Calculated properties

compound; symmetry; method; remark; result
molybdenum monocarbide; P2_1/m; GGA-PBEsol; -; "unit cell volume 43.21 Å³; number of atoms in the cell 4; volume per atom 10.80 Å³"
C20H17N3O3; P1; rVV10; -; "unit cell volume 409.8 Å³; number of atoms in the cell 43"
BaSrMn2O6; P-6m2; GGA-PBEsol; not the ground state; "unit cell volume 128.5 Å³; number of formula units Z 1; volume per atom 12.85 Å³"
bismuth orthotantalate; C2/c; SevenNet-0 (machine-learned potential); -; unit cell volume (24 atoms) 324.8 Å³
GaAlSb2; Pmm2; r2SCAN+D4; -; "unit cell volume 345.8 Å³; number of atoms in the cell 12"
Ni4Pt2Si3; Amm2; GGA-PBE; -; unit cell volume (Z = 2) 229.8 Å³
NiMn2O6; Pnnm; r2SCAN+U; -; "unit cell volume 180.9 Å³; number of atoms in the cell 18"
Cu2MgSiO4; C2/m; optB88-vdW; -; "unit cell volume (Z = 2) 166.0 Å³; volume per atom 10.37 Å³"
wurtzite indium(III) phosphide; P6_3mc; GGA-PBEsol; -; unit cell volume (Z = 2) 101.5 Å³
Mo8FeW; P-1; r²SCAN; not the ground state; "unit cell volume (10 atoms) 153.7 Å³; volume per atom 15.37 Å³"
CsBiSe2; R-3m; r²SCAN; -; unit cell volume (hexagonal axes, Z = 3) 411.2 Å³
Zr3FeRh2; P4/mmm; r²SCAN; -; unit cell volume (6 atoms) 103.8 Å³
Hf4AgAuN2; Amm2; r²SCAN; -; unit cell volume (16 atoms) 248.6 Å³
Sr2BaCd; P4mm; MS1; -; "unit cell volume 190.4 Å³; number of atoms in the cell 4; volume per atom 47.61 Å³"
L10 NiZn; -; GGA-PBE; -; unit cell volume (Z = 1) 24.05 Å³
MgCdAlGa3O8; R3m; MACE-MPA-0 (machine-learned potential); -; "unit cell volume (hexagonal axes) 465.5 Å³; number of formula units Z 3"
HgAlSI; P3m1; SevenNet-0 (machine-learned potential); doubtful: it relaxed to a cell whose proportions differ from the given one's by over 8%; "unit cell volume 157.2 Å³; number of formula units Z 1"
W4Ag; I4/m; SevenNet-l3i5 (machine-learned potential); -; "unit cell volume (10 atoms) 165.0 Å³; volume per atom 16.50 Å³"
Mn3Co2Al3; P-6m2; SevenNet-0 (machine-learned potential); -; "unit cell volume 107.6 Å³; number of formula units Z 1"
Zn3Al; Pm-3m; HSEsol+SOC; -; unit cell volume (4 atoms) 60.24 Å³
Ni4GeSi3; Pm; MACE-MPA-0 (machine-learned potential); -; "unit cell volume 99.77 Å³; number of formula units Z 1"
NiThTe; P-3m1; r2SCAN+rVV10; -; "unit cell volume 165.2 Å³; number of formula units Z 2"
ScGa3N4; P-6m2; DFT-LDA; -; "unit cell volume 91.04 Å³; number of formula units Z 1"
HgB2Se2; P-3m1; r2SCANh; -; "unit cell volume 96.85 Å³; number of formula units Z 1"